Calculated properties

- δ-germanium disulfide (space group I4_1/acd), electrons: r2SCAN with spin–orbit coupling maximum PF/τ at room temperature 8.0 ×10¹⁰ W/(m K² s), maximum PF/τ at 600 K 19 ×10¹⁰ W/(m K² s), maximum PF/τ at 900 K 26 ×10¹⁰ W/(m K² s)
- La3Pd2In3 (space group P-62m): r2SCAN meta-GGA (remark: metallic, and in good metals electrons carry most of the heat) K/G 2.80, longitudinal sound velocity 3.59 km/s, transverse wave speed cT 1.77 km/s, average speed of sound 1.98 km/s, TD 198 K, minimum lattice thermal conductivity 0.45 W/mK
- TaAu6Ni (space group P4/mmm): vdW-DF2 V/N 19.2 Å3/atom
- FeRu3 (space group P63/mmc): r2SCAN meta-GGA net spin moment 0.25 μB/atom
- ordered Sn0.5Ge0.5Se (space group R3m): r2SCAN+rVV10 shifted to the HSE06 gap refractive index perpendicular to the c axis at 589 nm 4.49, n (E ∥ c, λ = 589 nm) 3.79
- Ba3CrPu2O9 (space group P-3m1): r2SCAN meta-GGA on-site magnetic moment m_Cr -2.40 μ_B
- URh2Si2 (space group I4/mmm): r2SCAN meta-GGA color coordinate L* 78, CIE 1976 a* coordinate 0.00, CIELAB b* 7, CIE 1976 a,b chroma 7
- CaLaY2Te4 (space group P2/m): r2SCAN+rVV10 C46 24.5 GPa
- AgAuCl2 (space group C2/m): r2SCAN+rVV10 electric field gradient Vzz at Ag 12.6 ×10²¹ V/m², ηQ(Ag) 0.01, electric field gradient Vzz at Cl 15.9 ×10²¹ V/m², ηQ(Cl) 0.06, absolute value of the nuclear quadrupole coupling constant of chlorine 31.4 MHz, Cl NQR frequency ν_NQR (highest line) 15.7 MHz
- BaEuAl4O8 (space group Imm2): r2SCAN meta-GGA theoretical Eg 0.31 eV
- GaAlSb2 (space group P-4m2): HSE06 hybrid DFT electronic part of the relative permittivity (εel) 11.7, RI 3.42, birefringence 0.000, optical reflectivity at photon energies below Eg 0.299, αel 21.5 Å³ per formula unit
- Ag8Al (space group I4/mmm), on the lattice of Ag8Pb: BLYP (remark: doubtful) electronic density of states near the Fermi level (within about 0.2 eV) 0.328 states/eV per atom
- BaTb2PdO5 (space group P4/mbm), 300 K: r2SCAN meta-GGA cubic anharmonic force as a percentage of the harmonic force at classical thermal displacements 15, 4ph percentage of the scattering rate of heat-carrying modes 8, percentage of lattice thermal conductivity from wave-like tunnelling 13
- FeV(PO4)2 (space group P1): r2SCAN+U energy above the convex hull 41 meV per atom, density 3.46 g cm⁻³
- AgAl(SO4)2 (space group C2/m): r2SCAN meta-GGA maximum polar-mode LO frequency ωLO 1303 1/cm
- strontium metatantalate (space group C2/m), (110) slab, O termination above O and Ta, from the bulk band edges: r2SCAN meta-GGA surface ionization energy 7.21 eV
- ZrTeSe4 (space group P2/m): r2SCAN+rVV10 and r2SCAN position of the strongest infrared absorption band 96 1/cm, absolute infrared intensity of the most intense band 1499 km/mol, summed IR intensity ΣI_IR 4212 km/mol, maximum polar-mode LO frequency ωLO 246 1/cm
- Sr2CoTaO6 (space group Fm-3m), antisite Ta on the Sr sublattice (Ta_Sr): r2SCAN with HSE06 band edges (remark: further charges may be stable) ZPL energy for hole capture by the +1 charge state 2.76 eV, relaxation energy E_rel (hole capture, initial charge +1) 0.56 eV, average vibrational quantum for hole capture by a center of charge +1 52 meV, lower-bound estimate of the Huang–Rhys parameter S for hole trapping in charge state +1 10.7, classical barrier for nonradiative hole capture in charge state +1 2.17 eV, luminescence peak if a centre of charge +1 captures a hole radiatively 2.20 eV
- Ca2NbMoO6 (space group C2/m): r2SCAN+U (remark: has imaginary modes) min. phonon freq. (imag. as negative) -121 1/cm, maximum phonon wavenumber 804 1/cm
- Ta2MnAl3 (space group R-3m), (02-21) slab: r2SCAN meta-GGA surface formation energy 2.17 J m-2
- PbZn16Si7O40 (space group Cm), (22-1) slab: r2SCAN meta-GGA surface formation energy 0.67 J m-2
- Rb8AuI4Cl3 (space group R-3m): r2SCAN+rVV10 average QTAIM atomic volume of Rb 29.9 Å^3, average QTAIM atomic volume of Au 51.7 Å^3, average QTAIM atomic volume of I 61.7 Å^3, average QTAIM atomic volume of Cl 42.1 Å^3
- CuCrZrS4 (space group P2/m): r2SCAN meta-GGA per-atom electron population of the occupied Cu(3d) states 9.7, VBM-referenced center of mass of the occupied Cu 3d partial DOS -2.15 eV, per-atom electron population of the occupied Cr(3d) states 4.7, VBM-referenced center of mass of the occupied Cr 3d partial DOS -2.82 eV, per-atom electron population of the occupied Zr(4d) states 2.7, per-atom electron population of the occupied S(3p) states 4.7
- MgNiFe4O8 (space group C2/m): r2SCAN+U 1D u_rms(Mg) at 0 K 0.048 Å, 1D u_rms(Ni) at 0 K 0.038 Å, 1D u_rms(Fe) at 0 K 0.038 Å, 1D u_rms(O) at 0 K 0.052 Å
- CaAgZnSi2 (space group C2): r2SCAN meta-GGA formation enthalpy -0.34 eV per atom
- Rb2Mg(TeO3)2 (space group R-3m): r2SCAN meta-GGA in-plane electron effective mass m*ab 1.6 m0, me* along c 21 m0
- Gd3Fe5O12 (space group Ia-3d): r2SCAN+U electric field gradient Vzz at Gd 7.78 ×10²¹ V/m², ηQ(Gd) 0.83, absolute value of the nuclear quadrupole coupling constant of gadolinium 239 MHz, Gd NQR frequency ν_NQR (highest line) 132 MHz, electric field gradient Vzz at O 3.22 ×10²¹ V/m², ηQ(O) 0.69
- Y6Ru5Cu (space group Cmmm): r2SCAN meta-GGA bulk elastic modulus 111 GPa
- Sc4Ni3Au (space group R-3m): r2SCAN meta-GGA ħω_p 5.53 eV, r.m.s. Fermi speed 5.45 ×10⁵ m/s, λ × ρ0 9.17 ×10⁻¹⁶ Ω m², ωp,min 5.48 eV, Drude plasma energy (maximum over directions) 5.56 eV, ρλ along the most favorable axis 9.06 ×10⁻¹⁶ Ω m²
- GeAsTe3 (space group P-31m), holes: r2SCAN with spin–orbit coupling (remark: The undoped crystal's own electrons and holes change the coefficient by 10 μV/K or more up to 10¹⁹ per cm³ at 600 K and up to 10²⁰ at 900 K, and the second set's often at heavier doping and lower temperature too. Those values, of which some even have their sign reversed, hang on the gap, and on giving electrons and holes the same relaxation time. r2SCAN usually makes a gap too narrow. HSE06 gives these bands a gap of 0.53 eV) maximum PF/τ at room temperature 14 ×10¹⁰ W/(m K² s), maximum PF/τ at 600 K 29 ×10¹⁰ W/(m K² s), maximum PF/τ at 900 K 45 ×10¹⁰ W/(m K² s)
- rubidium calcium bromide (space group Pnma), (001) slab, 2 Br termination above Br: r2SCAN+rVV10 outward shift δz of outer Br atoms with respect to mid-slab -0.03 Å
- LaSi2/BP(110) contact: r2SCAN with HSE06 band edges (remark: this method failed a lab check: a barrier's change between two contacts on one III–V crystal; this method failed a lab check: a barrier's change between two nitrides or other such compounds on Si or Ge) n-SBH 1.46 eV, p-SBH 0.49 eV